1. orthorhombic Al1 P2 Sc1 (space group Pnma): r²SCAN+rVV10 volume of the unit cell 321.6 Å³, number of formula units Z 4
2. KGa3Al2SnP6 (space group P63mc): HSE unit cell volume (26 atoms) 580.8 Å³
3. RbSnInBr4Cl2 (space group C2): optPBE-vdW unit cell volume (18 atoms) 667.7 Å³, volume per atom 37.09 Å³
4. monoclinic hafnium oxide (HfO₂) (space group C2/c): HSE volume of the conventional unit cell (36 atoms) 413.3 Å³
5. tetragonal Ba1 Lu2 O2 (space group I4/mmm): SOGGA unit cell volume (10 atoms) 260.9 Å³
6. trigonal As1 Bi2 Hf4 P1 (space group P-3m1): r²SCAN unit cell volume 174.6 Å³, number of formula units Z 1
7. bcc lithium: DFT-LDA volume of the unit cell (2 atoms) 38.05 Å³
8. triclinic Cu2 Ir1 O4 (space group P-1): r²SCAN volume of the conventional unit cell 723.1 Å³, number of atoms in the cell 70
9. tetragonal Cu8 Te6 Zn15 (space group P-4m2): DFT-LDA cell volume V (Z = 1) 522.6 Å³
10. rhombohedral Ga1 Ge1 Ni1 (space group R-3m): r²SCAN unit cell volume (hexagonal axes) 267.5 Å³, number of atoms in the cell 18
11. AlNbO4 (space group P-4m2): PET-OMAD-S (machine-learned potential) conventional cell volume (Z = 1) 58.64 Å³, volume per atom 9.773 Å³
12. tetragonal Ba1 O6 Sb4 (space group P4/mmm): SevenNet-l3i5 (machine-learned potential) volume of the conventional unit cell 181.0 Å³, number of formula units Z 1